- niobium carbide (NbC) (space group P63/mmc), constrained to the NbN lattice: PET-MAD-S 1.6 (machine-learned potential) bulk modulus B 319 GPa; vs measured: unstrained NbC (NaCl type, Fm-3m): bulk modulus 311 GPa